| Formula | Symmetry | Functional | Remark | Result |
|---|---|---|---|---|
| TlCu2S2 | I4/mmm | r2SCAN | - | unit cell volume 193.2 Å³; number of formula units Z 2 |
| In3AlO6 | Cm | SevenNet-0 (machine-learned potential) | - | unit cell volume 258.5 Å³; number of formula units Z 2 |
| CaIn2O4 (calcium indate) | P21/m | r2SCAN | - | unit cell volume 197.6 Å³; number of formula units Z 2 |
| MoMn2Co3B3 | Pmma | r2SCAN | - | unit cell volume 175.5 Å³; number of atoms in the cell 18 |
| L10 iron palladium | - | r2SCAN | - | unit cell volume 27.38 Å³; number of atoms in the cell 2 |
| Ge5S2Se2Te | R3m | PBEsol | doubtful: it relaxed to a cell whose proportions differ from the given one's by over 8% | unit cell volume (hexagonal axes, 30 atoms) 648.6 Å³ |
| Rb2TaNbO6 | Imm2 | HSE06 | - | unit cell volume (20 atoms) 270.4 Å³ |
| MgZrAu | P-62m | SevenNet-l3i5 (machine-learned potential) | - | unit cell volume (Z = 3) 183.1 Å³; volume per atom 20.34 Å³ |